We ran r²SCAN+rVV10 on monoclinic thallium niobium bromide Tl2Nb3Br9 (C2/m) (at a temperature of 600 K) and found that its median mean free path (MFP) of heat-conducting phonons is 7.3 nm, its median group speed of heat-conducting phonon modes is 1.2 km/s and its median relaxation time τ of the heat carriers is 5.5 ps.
When rhombohedral potassium lithium copper arsenide KLi2Cu2As2 (R-3m) is calculated with r2SCAN, the calculated band gap is 0.00 eV.
When rhombohedral scandium yttrium aluminum nitride Sc2YAl2N5 (R3m) (+3% equibiaxial strain in (0001), other strain components zero) is calculated with PET-OMat-S+D3(BJ) (machine-learned potential) (remark: without LO-TO splitting), the ω_max(Γ) is 659 1/cm.
We ran MACE-MPA-0 (machine-learned potential) on orthorhombic TaW3 intermetallic (Cmcm) and found that its mean atomic volume is 16.5 Å³ per atom.
When monoclinic strontium copper zinc oxide Sr9Cu2Zn4O14 (C2/m) (at a temperature of 300 K) is calculated with r2SCAN, the lattice thermal conductivity is 3.3 W m-1 K-1, the lattice contribution to thermal conductivity in the isotopically pure limit is 3.4 W m-1 K-1, the phonon thermal conductivity κ_ph in grains of size 100 nm is 2.4 W m-1 K-1, the phonon thermal diffusivity D_ph is 1.4 mm²/s, the constant-volume volumetric heat capacity ρc_v is 2.31 MJ/(m³ K) and the heat-capacity-weighted relative anharmonic linewidth (% of phonon frequency) is 2.7.
We ran r2SCAN on hexagonal sodium cobalt sulfide Na6CoS4 (P63mc) and found that its conduction-band effective mass is 6.10 m_0.
We ran HSE06 on rhombohedral Sr2AuO2I (R-3m) (at the lattice parameters of Ba2AuO2I) and found that its calculated band gap is 3.69 eV.
When rhombohedral SrMgRhZn intermetallic (R3m) is calculated with r2SCAN, the Sr 4d PDOS at E_F (states/eV/Sr atom) is 0.47, the Rh 4d PDOS at E_F (states/eV/Rh atom) is 0.41 and the Zn 3d PDOS at E_F (states/eV/Zn atom) is 0.011.
When triclinic C6H11O5N (P1) is calculated with r²SCAN+rVV10, the stiffness matrix element C11 is 55.4 GPa, the stiffness matrix element C12 is 21.1 GPa, the stiffness matrix element C13 is 12.5 GPa, the stiffness matrix element C22 is 48.5 GPa, the stiffness matrix element C23 is 12.0 GPa and the stiffness matrix element C33 is 31.4 GPa.
When α'-strontium orthosilicate (Pnma) is calculated with r2SCAN, the energy spacing of the two uppermost valence bands is 0.00 eV.
When monoclinic Ni(BF4)2 (C2/c) is calculated with r²SCAN+U+rVV10, the V_zz(Ni) is 1.20 ×10²¹ V/m², the quadrupole asymmetry parameter for nickel is 0.43, the absolute value of eQV_zz/h at the nickel nucleus is 4.69 MHz, the max. NQR freq. (Ni) is 2.42 MHz, the V_zz(B) is -0.84 ×10²¹ V/m² and the quadrupole asymmetry parameter for boron is 0.11.
When orthorhombic GeBr3Cl (Pmn21) is calculated with r²SCAN+rVV10 shifted to the HSE06 gap, the refractive index in the long-wavelength limit is 1.82, the high-frequency dielectric constant ε_∞ is 3.30, the 589 nm refractive index is 1.86, the Δn(λ → ∞) is 0.045, the refractive-index anisotropy at 589 nm is 0.051 and the Abbe no. is 28.